monoclinic In2Al3SbAs4 (Cm) by PBE => unit cell volume 538.5 Å³, number of formula units Z 2
tetragonal HfPd (P4/mmm) by r²SCAN => unit cell volume (10 atoms) 182.5 Å³
monoclinic antimony selenide (P21/c) by r²SCAN+rVV10 => unit cell volume 573.0 Å³, number of atoms in the cell 20
Se3S (P3121) by r²SCAN+rVV10 => unit cell volume 315.2 Å³, number of formula units Z 3
cubic TiFeIrIn (F-43m) by SCAN => unit cell volume (16 atoms) 232.3 Å³
tetragonal TiCrH3 (P4/nmm) by r²SCAN => unit cell volume 76.90 Å³, number of atoms in the cell 10
cubic CoScTe (F-43m) by r²SCAN => unit cell volume (12 atoms) 218.0 Å³
tetragonal Zn2SnSiAs4 (I-42m) by r²SCAN+D3(BJ) => unit cell volume 365.8 Å³, number of formula units Z 2